## rhombohedral KInCl3 (#148), Pb on the In site (PbIn) (site 2 of 2), 25% Pb doping
DFT (PBEsol) results
remark: doubtful: the moment doesn't fit the electron count, so bands are partly filled on this k-mesh
net spin magnetization integrated over the cell: 0.556 μB
largest local spin magnetic moment μ_spin: 0.156 μB

## MAX-phase Ti2AlN(0001) grown on trigonal Er2O2Se(0001)
r²SCAN+rVV10 results
minimum distance across the interface d_min: 2.04 Å
interface dipole potential step ΔV: 2.53 eV

## hexagonal MnP2O7 (#176)
r²SCAN+U results
elastic stiffness constant C11: 140 GPa
elastic stiffness constant C12: 4.8 GPa
elastic stiffness constant C13: 56.1 GPa
elastic stiffness constant C33: 295 GPa
elastic stiffness constant C44: 45.1 GPa

## monoclinic B2S2O9 (#5), electrons in the conduction band
HSE06 with spin–orbit coupling results
absolute Seebeck coefficient S(T = 600 K) at doping level N = 1e+18 cm⁻³: -524 uV/K
absolute Seebeck coefficient S(T = 600 K) at doping level N = 1e+19 cm⁻³: -327 uV/K
absolute Seebeck coefficient S(T = 600 K) at doping level N = 1e+20 cm⁻³: -146 uV/K
absolute Seebeck coefficient S(T = 600 K) at doping level N = 1e+21 cm⁻³: -32 uV/K

## orthorhombic ordered Ba0.5Sr0.5Pt5 (#47)
r2SCAN meta-GGA results
absorptive part of the interband relative permittivity at 0.5 eV: 99
absorptive part of the interband relative permittivity at 0.75 eV: 53
absorptive part of the interband relative permittivity at 1 eV: 45
absorptive part of the interband relative permittivity at 1.25 eV: 39
absorptive part of the interband relative permittivity at 1.5 eV: 29
absorptive part of the interband relative permittivity at 2 eV: 22

## CaRh2B2 (Fddd), holes
r²SCAN with spin–orbit coupling results
remark: The undoped crystal's own electrons and holes change the coefficient by 10 μV/K or more up to 10²¹ per cm³ at 300 K, up to 10²¹ at 600 K and up to 10²¹ at 900 K, and the second set's often at heavier doping and lower temperature too. Those values hang on the overlap, and on giving electrons and holes the same relaxation time. r2SCAN can close a real gap. HSE06 gives these bands no gap
absolute Seebeck coefficient S(T = 900 K) at doping level N = 1e+18 cm⁻³: 16 uV/K
absolute Seebeck coefficient S(T = 900 K) at doping level N = 1e+19 cm⁻³: 16 uV/K
absolute Seebeck coefficient S(T = 900 K) at doping level N = 1e+20 cm⁻³: 18 uV/K
absolute Seebeck coefficient S(T = 900 K) at doping level N = 1e+21 cm⁻³: 30 uV/K

## rhombohedral YGaS2 (#166)
DD-r²SCANH with spin-orbit coupling results
calculated VBM–CBM gap: 1.79 eV

## tetragonal CoFePaO6 (#102)
r²SCAN+U results
distance between the nearest cobalt and oxygen atoms: 1.90 Å
distance between the nearest iron and oxygen atoms: 2.01 Å
distance between the nearest protactinium and oxygen atoms: 2.15 Å

## tetragonal InMoSbO6 (#102)
r2SCAN meta-GGA results
In root mean square displacement (1D RMSD) at 298 K: 0.062 Å
Mo root mean square displacement (1D RMSD) at 298 K: 0.055 Å
Sb root mean square displacement (1D RMSD) at 298 K: 0.054 Å
O root mean square displacement (1D RMSD) at 298 K: 0.076 Å

## monoclinic SmCoB5O10 (#14)
r²SCAN+U results
remark: 4f levels left out
E_above_hull: 0.0 meV atom⁻¹
crystal density: 4.56 g/cc
total magnetic moment without the 4f contribution: 3 μB per formula unit

## junction between β-Ga2O3 and β-AlGaO3, pseudomorphic on β-Al0.75Ga1.25O3(001)
a dielectric-dependent hybrid with spin–orbit coupling results
conduction-band edge of the second layer above that of the first layer: 0.967 eV
calculated energy gap of the first layer: 5.210 eV
calculated energy gap of the second layer: 6.276 eV

## tetragonal SrPd2P2 (1 1 2) (#139), P-terminated, with SrPd2 beneath
r2SCAN meta-GGA results
work function Φ: 3.60 eV

## tetragonal LuSnSe (#129)
rev-vdW-DF2 results
atomic volume: 24.1 Å^3/atom

## trigonal Ru3P2 (#164)
r2SCAN meta-GGA results
Ru 4d PDOS at E_F (states/eV/Ru atom): 0.58
P 3p PDOS at E_F (states/eV/P atom): 0.11

## monoclinic CuCrTe4 (#10)
r²SCAN+rVV10 results
N(E_F): 0.26 per eV per atom

## tetragonal OsPt4Ni3 (#139)
MACE-MPA-0 (machine-learned potential) results
E_f: 0.00 eV atom⁻¹

## orthorhombic K2AgSb (#63)
r²SCAN+rVV10 results
powder SHG coefficient: 0.00 pm/V
maximum second-order NLO coefficient d for co-polarized fundamental and SH waves: 0.00 pm/V

## cubic SnTe3O8 (#206), 119Sn Mössbauer resonance
r2SCAN meta-GGA results
δ(Sn) relative to CaSnO3 or SnO2: -0.05 mm/s
Mössbauer quadrupole splitting of tin: 0.02 mm/s
V_zz(Sn): -0.194 ×10²¹ V/m²
tin electric field gradient (EFG) asymmetry parameter: 0.00

## HfO2 (P42/nmc), Cr substituting for Hf, 1 in 8
LDA+U results
net spin magnetization integrated over the cell: 2.001 μB
largest local spin magnetic moment μ_spin: 2.048 μB

## B-niobium(V) oxide (#15), C on the O site (CO), Wyck. 8f, x/a = 0.11, y/b = 0.45, z/c = 0.97
r²SCAN with HSE06 band edges results
ε(4+/+) − E_v: 3.09 eV
E_c − ε(4+/+): 0.98 eV

## orthorhombic SrPdCuAl5 (#44)
r2SCAN meta-GGA results
average net Bader charge per Sr atom: 1.35 e
average net Bader charge per Pd atom: -3.52 e
average net Bader charge per Cu atom: -2.71 e
average net Bader charge per Al atom: 0.98 e

## tetragonal Sc3B2N5 (#119)
r2SCAN meta-GGA results
E_f: -1.08 eV atom⁻¹

## cubic KY3F10, F vacancy defect (VF), Wyck. 48h, x/a = 0, y/b = 0.17, z/c = 0.17, allowed chemical potentials that minimize the defect's E_f
r²SCAN with HSE06 band edges results
remark: further charges may be stable
formation energy for E_F in the middle of the band gap: -1.90 eV

## monoclinic AgCu2Br6 (#15)
r²SCAN+U+rVV10 results
V_zz(Ag): -4.68 ×10²¹ V/m²
silver electric field gradient (EFG) asymmetry parameter: 0.10
V_zz(Cu): -3.94 ×10²¹ V/m²
copper electric field gradient (EFG) asymmetry parameter: 0.45
Cu NQCC (absolute value): 21.0 MHz
highest pure quadrupole resonance frequency of copper: 10.8 MHz